Simulation summary

| compound | space group | method | remark | result |
|---|---|---|---|---|
| ZrSc4N2 | I4/mmm | r2SCAN | - | magnetic moment 0.00 μB/formula unit |
| CoIr2Mn | I-4m2 | r2SCAN | other calculations of this phase find no net moment | net moment per formula unit 3.87 μB |
| paraelectric antimony sulfoiodide | Pnma | r²SCAN+rVV10 | - | total spin moment 0.00 μB/formula unit |
| PuB4O8 | C2/c | r2SCAN | - | net magnetic moment 4.00 μB per formula unit |